r²SCAN+rVV10 predicts that Gd7CoI12 (P1) has a mean Gd on-site force constant of 101 N/m, a mean Co on-site force constant of 160 N/m and a mean I on-site force constant of 53 N/m.
r²SCAN+rVV10 predicts that La3AlO (Pm-3m, cubic) has a mean La on-site force constant of 91 N/m, a mean Al on-site force constant of 48 N/m and a mean O on-site force constant of 115 N/m.